Calculated properties

At the PBEsol+DMFT level, MnCo (R-3m) (remark: not the ground state) shows a Sommerfeld coefficient of 15.544 mJ/(mol K²).
At the r2SCAN meta-GGA level, NiSc$_3$Te$_2$Y$_3$ (P$\bar{6}$2m, No. 189) shows a hull distance of 10 meV atom⁻¹, an atomisation energy per atom of 4.55 eV per atom, a N(E$_F$) of 1.05 per eV per atom, a Sommerfeld parameter γ from the bare DOS at E$_F$ of 22.23 mJ/(mol K²), a crystal density of 5.44 g/cc and a SOC-corrected formation energy of -0.808 eV per atom.
At the r2SCAN meta-GGA level, FeRuV$_6$ (Cmmm, No. 65) shows a hull distance of 28 meV atom⁻¹, an atomisation energy per atom of 5.07 eV per atom, a N(E$_F$) of 0.58 per eV per atom, a Sommerfeld parameter γ from the bare DOS at E$_F$ of 10.96 mJ/(mol K²) and a crystal density of 7.50 g/cc.
According to PBEsol+DMFT, GeNiPrRhSb (P4/nmm, No. 129) (on the lattice of PrRhNiSnSb) has a Sommerfeld coefficient of 7.995 mJ/(mol K²).
According to PBEsol+DMFT, Zr2CoS4 (Cm) has a Sommerfeld coefficient of 16.793 mJ/(mol K²).
According to r²SCAN+rVV10, BaCuSrTe$_3$ (Cmcm, No. 63) has a hull distance of 97 meV atom⁻¹, an atomisation energy per atom of 3.95 eV per atom, a N(E$_F$) of 0.52 per eV per atom, a Sommerfeld parameter γ from the bare DOS at E$_F$ of 7.26 mJ/(mol K²), a crystal density of 5.59 g/cc and a SOC-corrected formation energy of -1.316 eV per atom.
At the r2SCAN meta-GGA level, In$_3$Rh$_2$ (Immm, No. 71) shows a hull distance of 96 meV atom⁻¹, an atomisation energy per atom of 4.00 eV per atom, a N(E$_F$) of 0.38 per eV per atom, a Sommerfeld parameter γ from the bare DOS at E$_F$ of 4.50 mJ/(mol K²) and a crystal density of 9.75 g/cc.
At the r²SCAN+rVV10 level, 36.2In$_2$O$_3$–21.3Ga$_2$O$_3$–42.5ZnO glass (mol%) (remark: a learned potential made the glass) shows a phonon contribution to the entropy at 300 K of 2.65 k_B per atom and a ZPE of 62.2 meV atom⁻¹.
At the r2SCAN meta-GGA level, Y6RuZn5 (Cmmm) shows a hull distance of 0.0 meV atom⁻¹, an atomisation energy per atom of 3.60 eV per atom, a N(E$_F$) of 0.59 per eV per atom, a Sommerfeld parameter γ from the bare DOS at E$_F$ of 16.8 mJ/(mol K²) and a crystal density of 6.04 g/cc.
According to r2SCAN meta-GGA, NSb$_2$Ti$_4$ (I4/mmm, No. 139) has a hull distance of 59 meV atom⁻¹, an atomisation energy per atom of 5.00 eV per atom, a N(E$_F$) of 0.66 per eV per atom, a Sommerfeld parameter γ from the bare DOS at E$_F$ of 10.85 mJ/(mol K²), a crystal density of 6.17 g/cc and a SOC-corrected formation energy of -0.911 eV per atom.
At the r2SCAN meta-GGA level, CCrGaNb (P$\bar{3}$m1, No. 164) shows a hull distance of 55 meV atom⁻¹, an atomisation energy per atom of 5.42 eV per atom, a N(E$_F$) of 0.38 per eV per atom, a Sommerfeld parameter γ from the bare DOS at E$_F$ of 3.60 mJ/(mol K²) and a crystal density of 7.02 g/cc.
At the a learned potential, harmonic, on a structure that the potential relaxed and DFT didn't level, AlCdLa (C2/m, No. 12) shows an upper-to-lower edge frequency ratio of the lowest phonon band gap (machine-learning potential, 1 if no gap) of 1.06, a zero-point vibrational energy (ZPVE) from a machine-learning interatomic potential of 25.7 meV atom⁻¹ and a S$_{vib}$ (298 K, MLIP) of 116.7 J/(mol K).
According to r2SCAN meta-GGA, PtAuSn2 (P-3m1) has a hull distance of 12 meV atom⁻¹, an atomisation energy per atom of 4.26 eV per atom, a N(E$_F$) of 0.45 per eV per atom, a Sommerfeld parameter γ from the bare DOS at E$_F$ of 4.24 mJ/(mol K²), a crystal density of 12.16 g/cc and a SOC-corrected formation energy of -0.346 eV per atom.
According to PBEsol+DMFT, HfN$_4$NbZr$_2$ (Pmmm, No. 47) has a Sommerfeld coefficient of 6.464 mJ/(mol K²).
According to r²SCAN+U, Ag$_7$F$_{12}$Fe (R$\bar{3}$, No. 148) has a hull distance of 23 meV atom⁻¹, a N(E$_F$) of 0.26 per eV per atom, a Sommerfeld parameter γ from the bare DOS at E$_F$ of 12.4 mJ/(mol K²) and a crystal density of 5.96 g/cc.
At the r2SCAN meta-GGA level, L10 CoNi (P4/mmm) shows a S$_{vib}$(50 K) of 2.2 J/(mol K), a S$_{vib}$(100 K) of 12.4 J/(mol K), a S$_{vib}$(200 K) of 36.0 J/(mol K), a S$_{vib}$(298 K) of 53.4 J/(mol K), a S$_{vib}$(600 K) of 86.6 J/(mol K) and a S$_{vib}$(1000 K) of 111.8 J/(mol K).